{"compound": "BaPdSb", "space_group": "P63/mmc", "method": "r2SCAN+rVV10", "wavelength of the dip in reflectivity [nm]": 410, "minimum reflectance of the dip [%]": 17}
{"compound": "Sr₂Co₃RuGe₄", "space_group": "P-4m2, no. 115", "method": "r2SCAN", "shear elastic modulus [GPa]": 55.5, "modulus of elasticity in tension [GPa]": 134, "negative ratio of transverse to axial strain": 0.21, "mass density [g/cm³]": 6.78, "inverse volume compressibility [GPa]": 73.4, "elastic anisotropy index Aᵁ": 0.48}
{"compound": "Ca₃La₃Au₄", "space_group": "Amm2, no. 38", "method": "r2SCAN", "electronic density of states at the Fermi level N(E_F) [per eV per atom]": 0.90}
{"compound": "rhombohedral Ni₃S₂(10-11)/orthorhombic SrBi₂Ta₂O₉(100) Schottky contact", "method": "r2SCAN+rVV10 with HSE06 band edges", "remark": "this method failed a lab check: a barrier's change between two metals on one substrate", "E_c − E_F at the interface [eV]": 0.41, "E_F − E_v at the interface [eV]": 3.32}
{"compound": "FrSc(SeO₄)₂", "space_group": "P-3, no. 147", "system": "O interstitial", "method": "r2SCAN with HSE06 band edges", "ZPL position for hole capture by a center of charge -2 [eV]": 4.07, "lattice reorganization energy λ (h⁺ capture, initial q = -2) [eV]": 1.17, "mean phonon energy of the q → q + 1 hole-capture transition with q = -2 [meV]": 57, "lower bound on the Huang–Rhys factor S for hole capture in charge state -2": 20.5, "classical activation barrier to radiationless hole capture at a centre of charge -2 [eV]": 1.79, "PL band maximum ħω_max for radiative capture of a VBM hole in charge state -2 [eV]": 2.90}
{"compound": "VCo2", "space_group": "Immm", "system": "on the lattice of WCo2", "method": "PBEsol+DMFT", "max. long-lived d moment (PM state) [μ_B]": 0.463, "maximum instantaneous local moment of a d shell [μ_B]": 1.907, "quasiparticle mass renormalization": 1.741}
{"compound": "non-crystalline Al₀.₈₈Ti₀.₁₂O₁.₅₆", "method": "r2SCAN+rVV10", "remark": "a learned potential made the glass", "ρ [g/cm³]": 3.298, "modulus of elasticity in tension [GPa]": 166.942, "⟨CN_cation⟩": 4.733, "avg. bond length [Å]": 1.829, "formation energy per atom (E_form) [eV atom⁻¹]": -3.239}
{"compound": "Li₉Ge₄", "space_group": "Cmcm, no. 63", "method": "r2SCAN", "remark": "metallic, and in good metals electrons carry most of the heat", "K/μ": 1.19, "longitudinal sound velocity [km s⁻¹]": 5.11, "transverse sound velocity [km s⁻¹]": 3.22, "Debye-averaged speed of sound [km s⁻¹]": 3.54, "Debye temperature [K]": 423, "κ_min [W m⁻¹ K⁻¹]": 1.0}
{"compound": "alpha-CuInSe₂(0 0 1)", "system": "outermost layer half a layer of CuIn, subsurface 2 Se", "method": "r2SCAN", "γ_avg [J/m2]": 0.68, "mean direction-averaged surface stress (tensile positive) [N/m]": 0.6}
{"compound": "ε-FeSi", "method": "r2SCANh", "total magnetic moment per atom [μ_B/atom]": 0.00, "observed": "FeSi (phase not stated): saturation moment per atom = 0.1 μB (5 K, disordered alloy, per Fe atom, magnetisation measurements)"}
{"compound": "SrCu₆Ga₄", "space_group": "P-6m2, no. 187", "method": "r2SCAN", "(ρλ)_max (worst transport axis) [×10⁻¹⁶ Ω m²]": 14.4}
{"compound": "Sc₃Ni₂PdGa₃", "space_group": "P-62m, no. 189", "method": "r2SCAN", "shear elastic modulus [GPa]": 47.7, "modulus of elasticity in tension [GPa]": 126, "negative ratio of transverse to axial strain": 0.32, "mass density [g/cm³]": 6.54, "inverse volume compressibility [GPa]": 119, "elastic anisotropy index Aᵁ": 0.87}
{"compound": "ordered AgInTe₁.₅S₀.₅", "space_group": "C2, no. 5", "method": "r2SCAN+rVV10 shifted to the HSE06 gap", "static refractive index n(0)": 2.90, "electronic contribution to the dielectric constant": 8.44, "refractive index at a wavelength of 589 nm": 3.34, "Δn(λ → ∞)": 0.025, "optical birefringence at 589 nm": 0.061, "photon energy hν at the 1 per micron onset of direct absorption [eV]": 1.18}
{"compound": "Pt₂TlS₃ homobilayer", "method": "r2SCAN+rVV10", "remark": "this method failed a lab check: normal stiffness", "normal stiffness [GPa/nm]": 66.7}
{"compound": "Ag2IF·H2O", "space_group": "P21", "method": "r2SCAN+rVV10", "compression modulus [GPa]": 36}
{"compound": "Au₂In₃Sn", "space_group": "R3m, no. 160", "method": "r2SCAN", "remark": "metallic, and in good metals electrons carry most of the heat", "κ_e (Wiedemann–Franz, 300 K) [W m⁻¹ K⁻¹]": 63, "K/μ": 3.54, "longitudinal sound velocity [km s⁻¹]": 3.12, "transverse sound velocity [km s⁻¹]": 1.41, "Debye-averaged speed of sound [km s⁻¹]": 1.59, "Debye temperature [K]": 164, "κ_min [W m⁻¹ K⁻¹]": 0.40}
{"compound": "YAuIn₂", "space_group": "I4/mmm, no. 139", "method": "r2SCAN", "optical reflectivity R at 450 nm [%]": 65, "optical reflectivity R at 550 nm [%]": 70, "optical reflectivity R at 633 nm [%]": 73, "optical reflectivity R at 650 nm [%]": 74}
{"compound": "BaIn2Sn3", "space_group": "P6/mmm", "method": "r2SCAN", "heat of formation [eV atom⁻¹]": -0.21}
{"compound": "ordered Sr₀.₅Ca₀.₅CuO₂", "space_group": "I4/mmm, no. 139", "method": "r2SCAN+U", "formation energy relative to the convex hull [meV/atom]": 29, "mass density [g/cm³]": 5.30}
{"compound": "ScCa₂BiO₆", "space_group": "R3, no. 146", "method": "r2SCAN", "mass density [g/cm³]": 5.401, "mean nearest-neighbour (NN) spacing [Å]": 2.122, "a-axis lattice constant [Å]": 5.665, "unit cell dimension c [Å]": 14.27, "average distance from the Ca site to its 3 nearest neighbors [Å]": 2.329}
{"compound": "Cu₄ZrSe₄", "space_group": "I-42m, no. 121", "method": "r2SCAN", "average Bader volume per Cu atom [Å³]": 15.4, "average Bader volume per Zr atom [Å³]": 13.9, "average Bader volume per Se atom [Å³]": 28.0}
{"compound": "Ba₂PCl", "space_group": "R-3m, no. 166", "system": "evaluated at temperature T = 300 K", "method": "r2SCAN+rVV10", "lattice thermal conductivity κ_L in the a direction [W m⁻¹ K⁻¹]": 3.1, "κ_L along b [W m⁻¹ K⁻¹]": 3.1, "lattice thermal conductivity along [001] [W m⁻¹ K⁻¹]": 1.5}
{"compound": "W3MoSe6S2", "space_group": "P3m1", "method": "r2SCAN+rVV10 and r2SCAN", "effective longitudinal optical phonon frequency [meV]": 35}
{"compound": "ordered Al₀.₈Ga₀.₂N", "space_group": "Immm, no. 71", "method": "HISS", "calculated smallest valence-to-conduction band gap at the same k-point [eV]": 5.634}
{"compound": "C₄H₄N₆", "space_group": "Fdd2, no. 43", "method": "r2SCAN+rVV10", "c-axis electron effective mass [m₀]": 3.2, "m_e*[010] [m₀]": 7.6, "electron m* (∥ a) [m₀]": 19}
{"compound": "Ba₄GaIr₂O₁₀", "space_group": "Cmc2₁, no. 36", "method": "r2SCAN", "formation energy relative to the convex hull [meV/atom]": 13, "cohesive energy (E_coh) [eV atom⁻¹]": 5.30, "mass density [g/cm³]": 7.67, "SOC-corrected formation energy [eV atom⁻¹]": -2.153}
{"compound": "tetragonal TiH₂(101) on top of cubic Al(110)", "method": "r2SCAN+rVV10", "work of separation (WoS) [J/m2]": 1.59, "minimum interfacial distance [Å]": 1.84, "contact potential V_c [eV]": -0.0796}
{"compound": "Er₂O₂Se(10-10)", "space_group": "P-3m1, no. 164", "system": "outermost layer half a layer of Se, subsurface ErO", "method": "r2SCAN", "γ_surf [J/m2]": 1.20}
{"compound": "rhombohedral KNbO₃", "method": "HSE06", "electronic contribution to the dielectric constant": 4.53, "refractive index n": 2.13, "linear birefringence": 0.093, "sub-gap reflectivity R": 0.130, "clamped-ion polarisability [Å³ per formula unit]": 8.39, "observed": "KNbO3 (Amm2): electronic permittivity = 4.69, refractive index = 2.3, size of the birefringence = 0.1478 (single crystal)"}
{"compound": "kiddcreekite (Cu₆SnWS₈)", "system": "Nb dopant on a W site", "method": "r2SCAN with HSE06 band edges", "number of unpaired electrons (q = 0)": 1, "number of unpaired electrons (q = -1)": 0.00}
{"compound": "ScSb", "space_group": "Pm-3m", "method": "r2SCAN", "Sc 3d partial density of states at the Fermi level per eV per Sc atom": 1.03, "Sb 5s partial density of states at the Fermi level per eV per Sb atom": 0.014, "Sb 5p partial density of states at the Fermi level per eV per Sb atom": 0.36}
{"compound": "TmAgSe₂", "space_group": "P-3m1, no. 164", "method": "r2SCAN", "V/N [Å3/atom]": 23.4}